Calculations on Cs₂PbTa₆Cl₁₈ [R3̄, rhombohedral] with r²SCAN yield a DOS-weighted average of E − E_VBM over occupied Ta 5d states of -3.16 eV, a Cl 3p orbital occupancy per atom of 5.4 and a DOS-weighted average of E − E_VBM over occupied Cl 3p states of -4.52 eV.

With anisotropic Eliashberg theory in PBEsol, we obtain for NdCu4Be [P-6m2] a critical temperature within the anisotropic Migdal–Eliashberg formalism of 1.8 K.

With r2SCAN+rVV10, we obtain for EuZnSb₂ [P4/nmm, tetragonal] a formation energy of -0.71 eV/atom.

Calculations on C₁₀H₁₂N₈S₂Zn [C2/c, monoclinic] with r2SCAN+rVV10 yield a magnitude of the S quadrupole coupling constant of 33.9 MHz and a position of the highest-frequency peak in the sulfur NQR spectrum of 17.0 MHz.